Task: estimate the DFT (r2SCAN) result for Cr2GaC MAX phase in P63/mmc.
Answer: reflectance (589 nm) 48.14 %, optical constant n at 589 nm 4.006, imaginary refractive index (589 nm) 2.416, optical constant n at 193 nm 1.798 and imaginary refractive index (193 nm) 3.381